[r2SCAN+rVV10] tetragonal Ba-Rh-Pt-Bi compound Ba2RhPt3Bi4 in P-4m2: (ρλ)_max (worst transport axis) = 67.7 ×10⁻¹⁶ Ω m²